First-principles data

zeolitic SiO$_2$ of FER topology under 3 bar at 220 K, Kr alone | VASP (PBE-TS) | barrier through the crystal 4.77 RT | log10 of the Henry constant in mmol/(g bar) 3.49